DFT results

We ran r2SCAN+D3(BJ) on S2 Sb3 Sc1 Se2 Te2 (Cm) and found that its mean bond length between the Sc site and its 6 nearest neighbours is 2.730 Å.